With r2SCAN+rVV10, we obtain for SnLa3Te2 (Immm, orthorhombic) a minimum lanthanum–tin bond distance d_min of 3.21 Å and a minimum lanthanum–tellurium bond distance d_min of 3.25 Å.
With AM05, we obtain for MgPd2Ag (P4/mmm) a C13 of 124.6 GPa, a C33 of 150.3 GPa, a C44 of 84.24 GPa, a Poisson's ratio from the Hill-averaged bulk and shear moduli of 0.348, a longitudinal acoustic velocity (polycrystalline average) of 4.505 km s⁻¹ and a speed of sound (shear waves, polycrystal) of 2.177 km s⁻¹.